Simulation summary

At the r2SCAN+U level, GdNi2O4 [Fd-3m] shows a field gradient's asymmetry (O) of 0.00, a quadrupole coupling size (O) of 3.75 MHz and a highest NQR line (O) of 1.12 MHz.